Calculated properties

RaCe2FeS5 in I4/mcm by DFT (r2SCAN) -> average volume per atom 24.2 Å^3/atom
SrMn2Sb2 in P-3m1, No. 164, (0001) biaxial strain, ε = -1% by r²SCAN+SOC (remark: not the ground state) -> total magnetic moment per atom 1.72 Bohr magnetons per atom
Rh in P-31m, No. 162 by DFT (r2SCAN) -> maximum magnetic moment on an individual atom 0.73 Bohr magnetons, volume magnetization μ0M 0.16 T, modulus of the electron spin polarization P(EF) 12 %
CaCu7O12 in Im-3, neutral N interstitial, 40-atom cell, from the pure elements by DFT (LDA) (remark: doubtful: it includes the strain energy of another functional's geometry) -> formation enthalpy 1.02 eV
La4YGa5 in P4/mmm, No. 123 by DFT (r2SCAN) -> interband imaginary permittivity ε″ at 0.5 eV 18, interband imaginary permittivity ε″ at 0.75 eV 32, interband imaginary permittivity ε″ at 1 eV 46, interband imaginary permittivity ε″ at 1.25 eV 47, interband imaginary permittivity ε″ at 1.5 eV 38, interband imaginary permittivity ε″ at 2 eV 25
YAgSe2 in P212121, No. 19 by DFT (r2SCAN) (remark: without LO-TO splitting) -> top zone-centre optical mode 226 1/cm
CGe2Si5 in I-42m, No. 121, sheared by +0.75% between the [110] and [001] axes by DFT (PBEsol) -> lowest ω_opt(Γ) (< 0 if imaginary) 136.2 1/cm
HfZr3 in Pmm2 by DFT (r2SCAN) -> Hf–Zr nearest-neighbor distance 3.17 Å, shortest Zr–Zr bond length 3.17 Å
Ca2MgWO6 in P21/c, Mg on Ca's site, in the growth that favours it most by r²SCAN with HSE06 band edges (remark: further charges may be stable) -> formation energy in the 0 charge state with the Fermi level at the valence band maximum 0.85 eV, formation energy in the -1 charge state with the Fermi level at the valence band maximum 5.84 eV
Tl3Ca2UTe6 in C2/m, No. 12 by r²SCAN+rVV10 -> average Bader volume of Tl 32.0 Å^3, average Bader volume of Ca 14.9 Å^3, average Bader volume of U 22.1 Å^3, average Bader volume of Te 44.5 Å^3
Pd2Te3(10-10) surface in P-3m1, No. 164, top layer 3 Te, then 4 Pd by r²SCAN+rVV10 -> work function Φ 4.91 eV
NiH3 in R-3c, No. 167 by PBEsol+DMFT -> largest persistent d-electron local moment in the paramagnet 0.030 Bohr magnetons, instantaneous d-shell moment (maximum over sites) 0.958 Bohr magnetons, m*/m_band 1.147
ScZnAl in Immm, No. 71 by DFT (r2SCAN) -> total magnetic moment per atom 0.05 Bohr magnetons per atom
Mo3S3I in R-3, No. 148 by DFT (r2SCAN) -> N(EF) 0.58 per eV per atom
I-4 Cu2ZnSnSe4(001)/R-3m NaTmS2(10-14) junction by r²SCAN+rVV10 with HSE06 band edges (remark: 4f levels left out) -> valence-band edge of Cu2ZnSnSe4 above that of NaTmS2 1.60 eV, conduction-band edge of Cu2ZnSnSe4 above that of NaTmS2 -0.80 eV
Y2ScRhAl3Si2 in Amm2 by DFT (r2SCAN) -> E_f -0.90 eV/atom